Calculated properties

Task: estimate the r²SCAN with HSE06's shift result for amorphous Al0.67Si0.25Sr0.08O1.585 (remark: a learned potential made the glass).
Answer: calculated Tauc gap 5.833 eV and refractive index at 633 nm 1.627

Task: estimate the r²SCAN with HSE06's shift result for amorphous Sb30Se55Si15 (remark: a learned potential made the glass; this method failed a lab check: Tauc gap, between like materials).
Answer: calculated Tauc gap 1.343 eV

Q: What does r²SCAN with HSE06's shift give for amorphous In0.49Mg0.28Sn0.17Al0.06O1.445 (remark: a learned potential made the glass)?
A: The calculated Tauc gap is 2.603 eV and the refractive index at 633 nm is 1.983.

Q: What does r²SCAN with HSE06's shift give for amorphous Ge15Sb8Te77 (remark: a learned potential made the glass; this method failed a lab check: Tauc gap, between like materials)?
A: The calculated Tauc gap is 0.457 eV.

Q: What does r²SCAN with HSE06's shift give for amorphous Hf0.84Al0.1La0.06O1.92 (remark: a learned potential made the glass)?
A: The calculated Tauc gap is 5.454 eV and the refractive index at 633 nm is 2.085.

Task: estimate the r²SCAN with HSE06's shift result for amorphous Al0.39Hf0.25Sr0.21Y0.15O1.52 (remark: a learned potential made the glass).
Answer: calculated Tauc gap 5.621 eV and refractive index at 633 nm 1.845

Task: estimate the r²SCAN with HSE06's shift result for amorphous Hf0.59Al0.29Zr0.12O1.855 (remark: a learned potential made the glass).
Answer: calculated Tauc gap 5.497 eV and refractive index at 633 nm 2.000

Q: What does r²SCAN with HSE06's shift give for amorphous Ge20Sb27Se53 (remark: a learned potential made the glass; this method failed a lab check: Tauc gap, between like materials)?
A: The calculated Tauc gap is 1.177 eV.

Q: What does r²SCAN with HSE06's shift give for amorphous Si0.56Ti0.21Ca0.13B0.1O1.82 (remark: a learned potential made the glass)?
A: The calculated Tauc gap is 4.574 eV and the refractive index at 633 nm is 1.681.

Task: estimate the r²SCAN with HSE06's shift result for amorphous HfMgOxNy (Hf:Mg = 70:30, O:N = 69:31) (remark: a learned potential made the glass).
Answer: calculated Tauc gap 3.856 eV and refractive index at 633 nm 2.203

Task: estimate the r²SCAN with HSE06's shift result for amorphous HfSiOxNy (Hf:Si = 85:15, O:N = 50:50) (remark: a learned potential made the glass).
Answer: calculated Tauc gap 3.44 eV and refractive index at 633 nm 2.394

Task: estimate the r²SCAN with HSE06's shift result for amorphous Hf0.63Zr0.22Ti0.15O2 (remark: a learned potential made the glass).
Answer: calculated Tauc gap 4.378 eV and refractive index at 633 nm 2.178